According to r²SCAN with HSE06's shift, a-La2O3-ZrO2-HfO2 (molar ratio 26.6:49.4:24.1) (remark: a learned potential made the glass) has a theoretical Tauc gap of 5.255 eV and a refractive index n at λ = 633 nm of 2.107. According to r²SCAN+rVV10 shifted to the HSE06 gap, Sr2LaAgTe4 (space group P2/m) has a RI at 589 nm (close to the ab-plane normal) of 2.98, a refractive index at 589 nm for light polarized along b of 3.03 and a refractive index at 589 nm for light polarized at 8° to a of 3.09. According to r²SCAN+rVV10, Sn4GeS6 (space group Cc) (remark: elastically unstable) has a density ρ of 4.00 g/cc. According to TASK, NiVSi (space group Pnma) has a theoretical band gap of 0.0 eV. At the Meep, on r²SCAN with the gap of HSE06 level, MoBi2O6 (space group Aea2) shows a flat-lens zone efficiency at λ = 633 nm of 51 %. At the r²SCAN level, LaPdPt4 (space group P-6m2) shows a free-carrier plasma energy without interband screening of 4.55 eV, a smallest principal Drude plasma energy ħω_p of 4.09 eV, a plasmonic FOM (−Re ε/Im ε) at 633 nm of 0.29, an opaque-surface solar absorptance α_sol of 36 %, a T_lum (film thickness 10 nm) of 20 % and a hyperbolic spectral bandwidth Δ(ħω) of 0.00 eV. At the r²SCAN+U level, CoMg3O4 (space group Cmmm) (temperature: 300 K) shows a wavenumber below which vibrational modes carry 50% of the heat current of 104 cm^-1 and a wavenumber below which vibrational modes carry 90% of the heat current of 346 cm^-1. According to r²SCAN, Sn4InCa (space group Cmmm) has a spectral reflectance R(λ) at 450 nm of 75 %, a spectral reflectance R(λ) at 550 nm of 77 %, a spectral reflectance R(λ) at 633 nm of 77 % and a spectral reflectance R(λ) at 650 nm of 78 %. According to RPA@r²SCAN, lead disulfide (PbS2) (space group I4/mcm) has an E_f of -0.5 eV/atom. According to r²SCAN+rVV10 with HSE06 band edges, P on In's site in CuPt-ordered In2AsP (space group R3m) (site 3a at 0 0 0, in the growth that favours it most) has a formation energy (EF = Eg/2) of 1.34 eV. According to r²SCAN + SOC, VMnKBr6 (space group C2/c) has a magnetization due to electron spin of 0.29 T. According to PBEsol+D3(BJ), Cd2HgZnSe4 (space group Pmm2) has an average volume per atom of 26 A^3/atom. According to r²SCAN, In3Cu3Ba (space group Pmmn) has a spectral reflectance R(λ) at 450 nm of 56 %, a spectral reflectance R(λ) at 550 nm of 53 %, a spectral reflectance R(λ) at 633 nm of 64 % and a spectral reflectance R(λ) at 650 nm of 67 %. According to r²SCAN+rVV10, amorphous Ti74Ba26 oxide (remark: a learned potential made the glass; this method failed its lab check; its conductivities tend to be low) has a κAF at 300 K of 0.803 W m-1 K-1 and a thermal diffusivity coefficient at 300 K of 0.350 mm²/s. According to r²SCAN, Cu2LiO3 (space group Pmmn) has a magnitude of CQ(Cu) of 45.8 MHz and a highest Cu NQR frequency of 23.0 MHz. According to r²SCAN, LiHo3Ge2O8F2 (space group C2/c) has a bulk modulus divided by modulus of rigidity of 1.64, a longitudinal acoustic velocity of 5.34 km/s, a transverse wave speed cT of 3.10 km/s, an average sound velocity of 3.44 km/s, a Debye temperature TD of 446 K and a minimum phonon thermal conductivity of 1.2 W m-1 K-1. At the r²SCAN with HSE06 band edges level, a C_N center in Be2PN3 (space group Cmc21) (position 4a, x/a = 0, y/b = 0.35, z/c = 0.86) shows a (+1/0) thermodynamic transition level above the valence band edge of 0.57 eV, a (+1/0) thermodynamic transition level below the conduction band edge of 5.75 eV, a (0/-1) thermodynamic transition level above the valence band edge of 1.88 eV and a (0/-1) thermodynamic transition level below the conduction band edge of 4.45 eV. At the r²SCAN level, Zn2Cu3RhCa6As6(10-12) surface (space group P-62m) (remark: perhaps lowered by a distortion) shows a surface energy of 0.9 J m-2. According to r²SCAN+D4, C6O3N6 (space group P21) has a B0 of 9 GPa. At the r²SCAN+U+rVV10 level, C2H12Fe2N2O10P2 (space group P21/c) shows a B0 of 60 GPa. At the r²SCAN level, PtGeS (space group Pca21) (temperature: 600 K) shows a lattice component of thermal conductivity (κl) of 10 W m-1 K-1, an isotopically pure κph of 11 W m-1 K-1, a polycrystalline lattice thermal conductivity (100 nm grain size) of 6.2 W m-1 K-1, a lattice contribution to the thermal diffusivity of 4.4 mm²/s, a ρc_v of 2.36 MJ/(m³ K) and an anharmonic phonon linewidth as a percentage of phonon frequency (weighted by heat capacity) of 0.69. At the HSE06 level, LiTCB (LiBC4N4) (space group P-43m) shows a theoretical minimum direct band gap of 8.13 eV and a theoretical band gap with SOC of 8.02 eV. At the r²SCAN+U+rVV10 level, NiTeO4 (space group P2/m) shows a modulus of rigidity (G) of 47.0 GPa, a Young's modulus E of 116 GPa, a Poisson ratio of 0.23, a density ρ of 5.83 g/cc, a hydrostatic bulk modulus of 44.2 GPa and a universal anisotropy of 7.3. At the Boltzmann equation in PET-OMat, on a structure that the potential relaxed and DFT didn't level, CuNa2O2 (space group Immm) (temperature: 300) (remark: without scattering by spins) shows a b-axis lattice thermal conductivity at 300 K (machine-learned interatomic potential, phonon BTE) of 17.30 W m-1 K-1 and a lattice thermal conductivity along the c axis at 300 K (BTE, MLIP) of 6.21 W m-1 K-1. At the r²SCAN level, AlZnNi3Ca (space group P2/m) shows a free-carrier plasma energy without interband screening of 4.53 eV, a smallest principal Drude plasma energy ħω_p of 3.62 eV, a lowest plasmon energy ħω_pl of 13.05 eV, a plasmonic FOM (−Re ε/Im ε) at 633 nm of 0.36, an opaque-surface solar absorptance α_sol of 36 % and a T_lum (film thickness 10 nm) of 29 %. At the r²SCAN+rVV10 level, I41/amd Sn(110)/P63/mmc Co(0001), coincidence cell 2 shows a work of separation of 2.46 J m-2, a shortest nearest-neighbor distance across the interface of 2.55 angstrom and a contact potential difference of -0.505 eV. According to PBE0, SrZrO3 (space group Pnma) has a theoretical minimum direct band gap of 6.12 eV, a theoretical band gap with SOC of 6.09 eV, a density ρ of 5.46 g/cc and a decomposition energy ΔEd (compound minus competing phases) of -36 meV atom⁻¹. Measurements on it find a density of 5.48 g/cm³. According to the study of a defect (r²SCAN, against HSE06's band edges), a S_i center in HgMgSi2As4 (space group I-4) has an E_f(defect) at EF = (EV + EC)/2 for the most favorable chemical potentials of 2.84 eV and a formation energy of the interstitial with the Fermi level at midgap, referenced to the pure element of 0.83 eV. At the r²SCAN level, Mg5CaBa4 (space group P4/mmm) shows an average Ba Bader charge of 0.90 e, an average Ca Bader charge of 1.19 e and an average Mg Bader charge of -0.95 e. According to r²SCAN with HSE06 band edges, a Ta_Li center in TaLi7O6 (space group R3) (position 3a, x/a = 0, y/b = 0, z/c = 0) has a (+4/+3) thermodynamic transition level above the valence band edge of 3.29 eV, a (+4/+3) thermodynamic transition level below the conduction band edge of 2.80 eV, a (+3/+2) thermodynamic transition level above the valence band edge of 3.64 eV, a (+3/+2) thermodynamic transition level below the conduction band edge of 2.46 eV, a (+2/+1) thermodynamic transition level above the valence band edge of 4.11 eV and a (+2/+1) thermodynamic transition level below the conduction band edge of 1.99 eV. At the r²SCAN+rVV10 level, zinc-blende magnesium selenide shows a constant-volume specific heat capacity at 298 K of 0.443 J/(g K). At the r²SCAN + SOC level, BPSe4 (space group I-4) shows an a-axis electrical conductivity per relaxation time σ/τ of the undoped material at 900 K of 0.00050 ×10¹⁸ per Ω m s and an intrinsic σ/τ along c at 900 K of 0.00070 ×10¹⁸ per Ω m s.